Simulation summary

| crystal | symmetry | theory | elastic constant C13 [GPa] | elastic constant C33 [GPa] | elastic constant C44 [GPa] | Poisson's ratio ν_H in the Hill approximation | polycrystalline longitudinal sound velocity [km s⁻¹] | transverse elastic wave velocity in the polycrystal [km s⁻¹] |
|---|---|---|---|---|---|---|---|---|
| SrLiSb | P-6m2 | HISS+SOC | 7.71 | 75.76 | 15.54 | 0.211 | 4.006 | 2.424 |
| VNi | P4/mmm | HISS | 149.6 | 421.3 | 128.2 | 0.328 | 6.719 | 3.397 |